crystal	space group	system	functional	remark	calculated band gap [eV]	experiment
Ni$_{2}$AuCuCo	P4mm	-1.6% biaxial strain in the (001) plane	HSE06	doubtful: the cell isn't fully relaxed	0.00	-
bismuthinite (Bi$_{2}$S$_{3}$)	-	-	GW (G₀W₀@r2SCAN)	-	1.98	band gap = 1.3 eV (orthorhombic)
Al$_{2}$CO	R-3m	-	B3PW91	-	2.19	-
Sr$_{2}$SiO$_{4}$	Fddd	-	RS-DDH	-	7.18	-
BiAu$_{2}$Ag$_{5}$	Immm	-	HSE06	-	0.00	-
CsIrS2	P6_3/mmc	-	PBEsol	-	1.12	-
TiPo	P6$_{3}$/mmc	(10-10) surface plane, 12.9 Å film	r2SCAN+SOC	-	0.00	-
La$_{4}$Ge$_{2}$SeS	P2/m	-	HSE06	-	0.00	-
Pb15CrTe16	Im-3m	-	HSEsol	-	0.00	-
LuO$_{2}$H	P2$_{1}$/m	-	HSE06	-	5.56	-
Zn$_{2}$Pb$_{2}$S$_{3}$Te	Amm2	at 1 GPa	r2SCAN	-	0.49	-
La$_{6}$Sb$_{3}$Se$_{2}$S	C2/m	-1.5% uniaxial strain along [010]	PBEsol	-	0.00	-
K2Hf3O6(O2)	Pmmn	-	r2SCAN0	-	4.99	-
MoTi$_{3}$S$_{4}$Se$_{2}$Te$_{2}$	Cm	-	HSEsol	-	0.25	-
PuU$_{3}$Rb$_{4}$O$_{12}$	I4/mmm	-	HSE06	-	2.84	-
SnVW$_{2}$S$_{8}$	Imm2	-0.75% biaxial strain in the (010) plane	rVV10	-	0.00	-
GaZn$_{2}$Ag	P4/mmm	(110) surface plane, 7.2 Å film	HISS	-	0.00	-
Ga$_{3}$BP$_{4}$	R3m	-	HSE06	-	1.58	-
Mg$_{3}$K$_{2}$Te$_{4}$	Pm	-	an optimally tuned hybrid with spin-orbit coupling	-	3.89	-
SnZrNa$_{2}$S$_{4}$	P2/m	-	HSE06	-	0.24	-
AlSc$_{2}$YN	P4/mmm	-	r2SCAN	-	0.00	-
Al$_{2}$CaO$_{4}$	P2$_{1}$/m	+2.4% uniaxial strain along [100]	B1WC	-	6.61	-
WOCl$_{3}$	P4$_{2}$/mnm	-	HSE06	-	0.90	-
Pd$_{5}$Ta	Cmmm	+2.4% biaxial strain in the (010) plane, other dimensions held	HSE06	-	0.00	-
Ga$_{2}$ZnMgSr	I-4m2	-	r2SCAN	-	0.00	-
LiCu2VSe4	P-42m	-	r2SCAN	-	0.89	-
(110)-oriented AlBiPt2Zr2 surface	I-42d, tetragonal	film 6.7 angstroms in thickness	HISS+SOC	-	0.00	-
InNaGeSe$_{4}$	P2$_{1}$/c	-	DD-RSH-CAM with spin-orbit coupling	-	3.19	-
SnGeSi$_{4}$	I-4m2	+3.6% shear strain between [110] and [001]	PBE0	-	1.38	-
AlCr$_{4}$Mn	F-43m	-	PBEsol	-	0.00	-
Cd$_{2}$OTe	I-42d	-	HSE06	-	0.45	-
PtSnS$_{2}$Te$_{2}$	P3m1	-	HSE06	-	0.00	-